First-principles data

Au1 Ba2 P1 (R3m) / r²SCAN+rVV10 and r²SCAN / elastic stiffness constant C11: 47.3 GPa / elastic stiffness constant C12: 22.3 GPa / elastic stiffness constant C13: 19.3 GPa / elastic stiffness constant C33: 47.9 GPa / elastic stiffness constant C44: 17.0 GPa / elastic stiffness constant C14: -3.3 GPa
Hg(NO3)(OH) (P21/c) / r²SCAN+rVV10 (remark: elastically unstable) / elastic stiffness constant C44: -4.2 GPa / elastic stiffness constant C55: 18.8 GPa / elastic stiffness constant C66: 12.3 GPa / elastic stiffness constant C15: 17.7 GPa / elastic stiffness constant C25: 4.4 GPa / elastic stiffness constant C35: 10.9 GPa